* NbTe2 in Fmm2: HSE06+D3(BJ) computed E_gap 0.00 eV; vs experimental value: NbTe2 (phase not stated): band gap = 0 eV (metallic, no gap)
* Ge5Si in P21: PET-OMat-S (machine-learned potential) G_Hill 43.01 GPa, Young's modulus E in the Hill approximation 102.6 GPa, VRH Poisson's ratio 0.192, Vickers hardness predicted by an empirical model 6.495 GPa, polycrystalline longitudinal elastic wave velocity vl 4.679 km s⁻¹, vt (polycrystal) 2.889 km s⁻¹